Calculations on SrCaTe$_{4}$ (P4/nbm) with r²SCAN+rVV10 yield an energy above hull of 30 meV/atom, a cohesive energy of 3.65 eV/atom, a density of 5.41 g/cm³ and a formation energy with spin-orbit coupling of -1.284 eV/atom.
Calculations on Sr$_{2}$MgPuO$_{6}$ (P2$_{1}$/c) with r2SCAN yield an energy above hull of 11 meV/atom, a cohesive energy of 5.60 eV/atom, a density of 6.65 g/cm³ and a formation energy with spin-orbit coupling of -3.115 eV/atom.
With r2SCAN, we obtain for m-Li$_{2}$ZrO$_{3}$ an energy above hull of 0.0 meV/atom, a cohesive energy of 5.85 eV/atom and a density of 4.19 g/cm³. Experimentally, Li2ZrO3 (C2/c) has a density of 4150 kg/m³ (298 K, theoretical density).
With r2SCAN, we obtain for Fr$_{2}$Al$_{2}$As$_{2}$O$_{7}$ (Imm2) an energy above hull of 0.0 meV/atom, a density of 5.04 g/cm³ and a formation energy with spin-orbit coupling of -2.290 eV/atom.
Calculations on RbBeGaBr4 (P21/m) with r²SCAN+rVV10 yield an energy above hull of 47 meV/atom, a cohesive energy of 3.19 eV/atom and a density of 3.93 g/cm³.
Calculations on NaLuSe$_{2}$ (R-3m) with r²SCAN+rVV10 yield an energy above hull of 0.0 meV/atom, a cohesive energy of 4.71 eV/atom and a density of 6.13 g/cm³.
With r2SCAN, we obtain for SrMg$_{2}$ReN$_{4}$ (Pmn2$_{1}$) an energy above hull of 59 meV/atom, a cohesive energy of 4.80 eV/atom, a density of 5.36 g/cm³ and a formation energy with spin-orbit coupling of -0.800 eV/atom.
With r²SCAN+U, we obtain for TiO (P1) an energy above hull of 49 meV/atom and a density of 4.80 g/cm³. In experiments on TiO (NaCl structure, Fm-3m), the density is 4.93 g/cm³ (about 16% of lattice sites vacant).